First-principles data

## Bi2SbSe3 (P-3m1, no. 164)
r2SCAN+rVV10 results
electronic density of states at the Fermi level N(E_F): 0.041 per eV per atom

## monoclinic HfO2 (P21/c, no. 14), Mg_Hf–Mg_Hf
r2SCAN results
remark: Mg_Hf–Mg_Hf(-4) may not be converged
E(−2/−4) - E_VBM: 1.14 eV